Calculated properties

ZnBe3Se4 (P-43m) / r2SCAN+rVV10 / unit cell volume (Z = 1) 147.4 Å³
Sn4As3P (Pm-3m) / PBE+D3(BJ) / unit cell volume (8 atoms) 183.3 Å³ / volume per atom 22.91 Å³
Ba3Ta2TiO9 (P-3m1) / HSE / unit cell volume (15 atoms) 199.9 Å³ / volume per atom 13.33 Å³
Li5BO4 (Pmmn) / GGA-PBE / unit cell volume 163.6 Å³ / number of formula units Z 2
Ti4Fe3Pd4Sn4 (P-43m) / r²SCAN / unit cell volume (Z = 1) 247.7 Å³
Na2ZnS2 (Ibam) / MACE-MPA-0 (machine-learned potential) / unit cell volume 432.3 Å³ / number of atoms in the cell 20
VGe2O6 (C2/c) / r²SCAN / unit cell volume 452.4 Å³ / number of formula units Z 4 / volume per atom 12.57 Å³
Ti7Cr (Cmmm) / r²SCAN / unit cell volume 263.6 Å³ / number of atoms in the cell 16 / volume per atom 16.47 Å³
Ag2InSn (P4/mmm) / r²SCAN / unit cell volume 84.28 Å³ / number of formula units Z 1 / volume per atom 21.07 Å³
K2ZnPb (Cmcm) / r²SCAN / unit cell volume 582.2 Å³ / number of formula units Z 4 / volume per atom 36.39 Å³
FeCo10B3 (Fm-3m) / r²SCAN / unit cell volume (Z = 8) 1107 Å³
Al5P4As (R3m) / GGA-PBEsol / unit cell volume (hexagonal axes, 30 atoms) 627.5 Å³
MgZn8 (I4/mmm) / PET-OMAD-S (machine-learned potential) / unit cell volume 263.7 Å³ / number of formula units Z 2 / volume per atom 14.65 Å³
rhombohedral perovskite cesium germanium chloride / PET-MAD-S 1.6+D3(BJ) (machine-learned potential) / unit cell volume (hexagonal axes, 15 atoms) 469.6 Å³ / volume per atom 31.30 Å³
NiCuAg3 (Cm) / GGA-PBEsol / unit cell volume (10 atoms) 143.3 Å³
Ga3Al2Sb5 (Imm2) / r²SCAN / unit cell volume 583.2 Å³ / number of atoms in the cell 20